DFT results

Compound, Space group, Functional, Remark, Result
SrLa2Se4, "I-42d, No. 122", r²SCAN, -, total spin moment 0.00 μB/formula unit
CoSnF6, "Fm-3m, No. 225", GGA-PBEsol, another spin order may be lower, magnetic moment 3.00 μB per formula unit
GaV2O4, "I41/amd, No. 141", r²SCAN+U, -, total spin moment per formula unit 0.00 μB
cryolite-type Na3TiF6, -, r²SCAN, the magnetic order is undecided, total spin moment 1.0 μB per formula unit
K2Cu5Te5, "Cmcm, No. 63", r²SCAN, -, total magnetization 0.00 μB per formula unit
CsRa2Cr2F11, I4/mmm, r²SCAN+U, -, net magnetic moment 0.00 μB/formula unit
Ba3V2O3S4, "P63, No. 173", r²SCAN, -, magnetic moment 2.00 μB per formula unit
MnIr3Al2, "P-3m1, No. 164", r²SCAN, -, total magnetic moment per formula unit 0.00 μB
BaSiAs2, "I-42d, No. 122", r²SCAN+rVV10, -, M_tot per f.u. 0.00 μB
Li2AuSn, "F-43m, No. 216", r²SCAN, -, total spin moment 0.00 μB per formula unit
BeHfF6, I-4, r²SCAN, -, total magnetic moment per formula unit 0.00 μB
InAlS3, "Pnma, No. 62", r²SCAN+rVV10, -, total magnetization 0.00 μB per formula unit